crystal; space group; case; functional; result
Ca2CoO4; Immm; -; r²SCAN+U; "E_above_hull 76 meV atom⁻¹; Fermi-level density of states 0.24 per eV per atom; Sommerfeld parameter γ from the bare DOS at EF 3.92 mJ/(mol K²); density 4.24 g/cm³"
RuAl2; I4/mmm; +0.75% uniaxial strain along [001]; PBEsol+DMFT; electronic specific heat coefficient 0.591 mJ/(mol K²)